Calculated properties

Calculations on MnTiGeO5 in P-1 with r2SCAN+U, with HSE06's ε∞ yield a highest vibration at Γ, with the longitudinal shift of 899 cm⁻¹ and a static birefringence of 9.26.